Simulation summary

[r2SCAN] In2SiF6 [Fm-3m, No. 225]: formation energy from the elements = -2.73 eV per atom
[r2SCAN+rVV10] TlCu2VS4 [Ama2, No. 40]: formation energy from the elements = -0.71 eV per atom
[r2SCAN] InSnTe2 [R-3m, No. 166]: formation energy from the elements = -0.31 eV per atom
[r2SCAN] Zr2FeSb2 [Pmc2_1, No. 26]: formation energy from the elements = -0.58 eV per atom
[PET-OMAD-S+D3(BJ) (machine-learned potential)] chalcopyrite magnesium germanium arsenide: formation energy from the elements = -0.19 eV per atom
[r2SCAN+rVV10] LiIn2S3I [Cm, No. 8]: formation energy from the elements = -0.91 eV per atom
[PBE] LaMgIrSi2 [P4/nmm, No. 129]: formation energy from the elements = -0.78 eV per atom
[PBEsol] Cs2Se2 [Immm]: formation energy from the elements = -0.96 eV per atom
[r2SCAN+U] Sr2FeO3F [P4/mmm, No. 123]: formation energy from the elements = -2.84 eV per atom
[PBE] BaIn2Sn4 [Cc, No. 9]: formation energy from the elements = -0.23 eV per atom
[PBE] AlCrO2(OH)2 [Pc, No. 7]: formation energy from the elements = -1.94 eV per atom
[r2SCAN] Ca2MgCd [P4/mmm]: formation energy from the elements = -0.23 eV per atom